Calculated properties

Task: estimate the r2SCAN result for monoclinic Fe2Te3S [Pm].
Answer: energy above hull 127 meV/atom, cohesive energy 3.28 eV/atom, states at Fermi level 0.59 per eV per atom, unenhanced Sommerfeld coefficient 8.40 mJ/(mol K²), density 6.23 g/cm³ and formation energy with spin-orbit coupling -0.101 eV/atom

Task: estimate the r2SCAN result for monoclinic Rb3Tl2O4 [C2/c].
Answer: energy above hull 77 meV/atom, cohesive energy 3.04 eV/atom, states at Fermi level 0.19 per eV per atom, unenhanced Sommerfeld coefficient 4.05 mJ/(mol K²), density 5.86 g/cm³ and formation energy with spin-orbit coupling -1.055 eV/atom

Q: What does r2SCAN give for orthorhombic MgNiAl4 [Pmma]?
A: The energy above hull is 0.0 meV/atom, the cohesive energy is 3.74 eV/atom, the states at Fermi level is 0.28 per eV per atom, the unenhanced Sommerfeld coefficient is 3.90 mJ/(mol K²) and the density is 3.27 g/cm³.

Q: What does r2SCAN give for orthorhombic YRhSn [Pnma]?
A: The energy above hull is 0.0 meV/atom, the cohesive energy is 5.22 eV/atom, the states at Fermi level is 0.52 per eV per atom, the unenhanced Sommerfeld coefficient is 3.63 mJ/(mol K²), the density is 8.12 g/cm³ and the formation energy with spin-orbit coupling is -0.946 eV/atom.